| crystal | functional | remark | result |
|---|---|---|---|
| CeO2(111)/Bi2Te2Se(0001) junction | r²SCAN+rVV10 | - | work of separation W_sep 0.294 J/m²; shortest distance across the interface 3.08 angstrom; dipole-induced potential shift at the interface 0.0505 eV |
| Ba3MgNb2O9(10-12)/SrBi2Ta2O9(110) junction | r²SCAN+rVV10 | - | work of separation W_sep 1.93 J/m²; shortest distance across the interface 1.95 angstrom; dipole-induced potential shift at the interface 0.01 eV |
| Ni(001) bonded to SrO-terminated SrTiO3(001) | r²SCAN+rVV10 | this method failed a lab check: a work of adhesion's change between two substrates | work of separation W_sep 1.13 J/m²; work of adhesion Wad (at most 2γ_metal) 1.13 J/m²; contact angle 128 degrees |
| Al2TiO5(010)/MgMoO4(010) junction | r²SCAN+rVV10 | - | work of separation W_sep 0.80 J/m²; shortest distance across the interface 1.98 angstrom; dipole-induced potential shift at the interface 0.60 eV |
| R-3m PdCoO2(0001) on Pnma Ni2Si(001) | r²SCAN+rVV10 | - | work of separation W_sep 5.14 J/m²; shortest distance across the interface 2.26 angstrom; work function difference (PdCoO2 minus Ni2Si) -0.444 eV |
| ZrSiS(001)/SrGd2O4(001) junction | r²SCAN+rVV10 | this method failed a lab check: work of separation | work of separation W_sep 0.93 J/m² |
| ErMg(100)/A15 W(100) junction | r²SCAN+rVV10 | - | work of separation W_sep 3.76 J/m²; shortest distance across the interface 2.83 angstrom; work function difference (ErMg minus W) -2.03 eV |
| Au(111) bonded to Mo-terminated SrMoO3(001) | r²SCAN+rVV10 | - | work of separation W_sep 1.56 J/m²; work of adhesion Wad (at most 2γ_metal) 1.56 J/m²; contact angle 74 degrees; interfacial spacing d 2.67 angstrom |
| Co2MnGe(110)/cubic CdS(110) junction | r²SCAN+rVV10 | this method failed a lab check: work of separation | work of separation W_sep 1.61 J/m² |
| P4/mmm TiAlN2(001) [rock salt (100)] on Fm-3m NaF(100) | r²SCAN+rVV10 | this method failed a lab check: work of separation | work of separation W_sep 0.388 J/m² |
| Nb2O5(001)/Te3SeO8(001) junction | r²SCAN+rVV10 | - | work of separation W_sep 0.648 J/m²; shortest distance across the interface 2.22 angstrom; dipole-induced potential shift at the interface 1.53 eV |
| BaMg2As2(10-11)/Tm2O2S(01-11) junction | r²SCAN+rVV10 | - | work of separation W_sep 0.796 J/m²; shortest distance across the interface 1.97 angstrom; dipole-induced potential shift at the interface -0.277 eV |
| F-43m CuCl(100) on Pmc21 AlGaN2(100) [wurtzite (11-20)] | r²SCAN+rVV10 | - | work of separation W_sep 1.32 J/m²; shortest distance across the interface 1.88 angstrom; dipole-induced potential shift at the interface -0.231 eV |
| I4/mcm V5Si3(110) on I41/amd GdVO4(100) | r²SCAN+rVV10 | this method failed a lab check: work of separation | work of separation W_sep 1.92 J/m² |
| CoAl(110)/CaP(10-10) junction | r²SCAN+rVV10 | this method failed a lab check: work of separation | work of separation W_sep 2.20 J/m² |
| W2C(010)/ZrS3(001) junction | r²SCAN+rVV10 | this method failed a lab check: work of separation | work of separation W_sep 2.56 J/m² |
| NaF(100)/NdOCl(001) junction | r²SCAN+rVV10 | - | work of separation W_sep 0.19 J/m²; shortest distance across the interface 2.96 angstrom; dipole-induced potential shift at the interface -0.03 eV |
| InGaO3(10-12)/SnTe(110) junction | r²SCAN+rVV10 | - | work of separation W_sep 0.972 J/m²; shortest distance across the interface 2.09 angstrom; dipole-induced potential shift at the interface 0.949 eV |
| YAlO3(100)/MgTiO3(10-14) junction | r²SCAN+rVV10 | - | work of separation W_sep 2.17 J/m²; shortest distance across the interface 1.95 angstrom; dipole-induced potential shift at the interface 0.00170 eV |
| CoAl(110)/TiSe(10-10) junction | r²SCAN+rVV10 | - | work of separation W_sep 1.80 J/m²; shortest distance across the interface 2.24 angstrom; work function difference (CoAl minus TiSe) 1.02 eV |
| PrMg(100)/YSi(111) junction | r²SCAN+rVV10 | - | work of separation W_sep 1.63 J/m²; shortest distance across the interface 2.89 angstrom; work function difference (PrMg minus YSi) -1.08 eV |
| AgMg(110) bonded to C54-structured TiSi2(010) | r²SCAN+rVV10 | - | work of separation W_sep 1.94 J/m²; work of adhesion Wad (at most 2γ_metal) 1.94 J/m²; contact angle 39 degrees; interfacial spacing d 1.94 angstrom |
| Co2MnSn(110)/GdSb(100) junction, lattice match 2 | r²SCAN+rVV10 | - | work of separation W_sep 1.67 J/m²; shortest distance across the interface 2.56 angstrom; work function difference (Co2MnSn minus GdSb) 0.479 eV |
| zinc-blende BN(110)/BaMg2P2(10-11) junction | r²SCAN+rVV10 | - | work of separation W_sep 0.63 J/m²; shortest distance across the interface 2.17 angstrom; dipole-induced potential shift at the interface 0.80 eV |
| AgIn5Se8(001)/Ba3In2O6(001) junction | r²SCAN+rVV10 | - | work of separation W_sep 0.481 J/m²; shortest distance across the interface 2.17 angstrom; dipole-induced potential shift at the interface 0.775 eV |
| NiAs(10-10)/AlInAs2(100) [zincblende (110)] junction | r²SCAN+rVV10 | this method failed a lab check: work of separation | work of separation W_sep 0.98 J/m² |
| Fm-3m Ir(110) on C2/m TaAs2(20-1) | r²SCAN+rVV10 | - | work of separation W_sep 3.71 J/m²; shortest distance across the interface 2.35 angstrom; work function difference (Ir minus TaAs2) -0.146 eV |
| TmIn3(100)/Ti(10-10) junction | r²SCAN+rVV10 | - | work of separation W_sep 2.90 J/m²; shortest distance across the interface 2.72 angstrom; work function difference (TmIn3 minus Ti) 0.31 eV |
| In4Se3(010)/Cu2ZnSiTe4(001) junction | r²SCAN+rVV10 | - | work of separation W_sep 0.35 J/m²; shortest distance across the interface 2.57 angstrom; dipole-induced potential shift at the interface -0.03 eV |
| F-43m InSb(111)A on Pnma BaI2(001) | r²SCAN+rVV10 | - | work of separation W_sep 0.332 J/m²; shortest distance across the interface 3.09 angstrom; dipole-induced potential shift at the interface 0.165 eV |
| Mg(0001)/MnSb(10-10) junction | r²SCAN+rVV10 | - | work of separation W_sep 1.07 J/m²; shortest distance across the interface 2.81 angstrom; work function difference (Mg minus MnSb) -0.818 eV |
| TaO2(100)/Cd(0001) junction | r²SCAN+rVV10 | - | work of separation W_sep 0.422 J/m²; shortest distance across the interface 2.45 angstrom; work function difference (TaO2 minus Cd) 0.432 eV |